{"formula": "IrRh2Pt", "sg": "P4/mmm", "case": "(110) surface, 7.6 Å film", "xc": "HSEsol+SOC", "mean density of states in a window of roughly ±0.2 eV centred on EF [states/eV per atom]": 1.016}
{"formula": "CaPt3B", "sg": "P4mm, No. 99", "case": "on the lattice of LaPt3B", "xc": "r2SCAN meta-GGA", "mean density of states in a window of roughly ±0.2 eV centred on EF [states/eV per atom]": 0.345, "direction-averaged ωp [eV]": 4.740, "ħω_p,ab [eV]": 4.633, "ħω_p,c [eV]": 4.947, "direction-averaged ρλ [10⁻¹⁶ Ω m²]": 14.79, "in-plane ρλ product [10⁻¹⁶ Ω m²]": 16.28}
{"formula": "Lu2O2Cl5", "sg": "Cmmm, No. 65", "case": "on the lattice of U2O2Cl5", "xc": "r2SCAN meta-GGA", "mean density of states in a window of roughly ±0.2 eV centred on EF [states/eV per atom]": 1.891}
{"formula": "MoPt2", "sg": "Immm, No. 71", "xc": "r²SCAN+SOC", "mean density of states in a window of roughly ±0.2 eV centred on EF [states/eV per atom]": 0.606, "mean Fermi velocity ⟨vF⟩ [10⁵ m/s]": 5.076}
{"formula": "PdAu", "sg": "R-3m, No. 166", "xc": "r2SCAN meta-GGA", "mean density of states in a window of roughly ±0.2 eV centred on EF [states/eV per atom]": 0.623, "mean Fermi velocity ⟨vF⟩ [10⁵ m/s]": 5.223}
{"formula": "TiAg3", "sg": "P63/mmc", "xc": "HSE06 hybrid DFT", "mean density of states in a window of roughly ±0.2 eV centred on EF [states/eV per atom]": 0.441, "spin polarization near the Fermi level [%]": 10.69, "max. atomic spin moment ms [μ_B]": 1.565}
{"formula": "W2RuPt", "sg": "Cmmm, No. 65", "xc": "LDA (VWN)", "mean density of states in a window of roughly ±0.2 eV centred on EF [states/eV per atom]": 0.587, "mean Fermi velocity ⟨vF⟩ [10⁵ m/s]": 5.315}
{"formula": "ordered W0.5Mo0.5", "sg": "Fd-3m, No. 227", "xc": "HSE06 hybrid DFT", "mean density of states in a window of roughly ±0.2 eV centred on EF [states/eV per atom]": 0.341}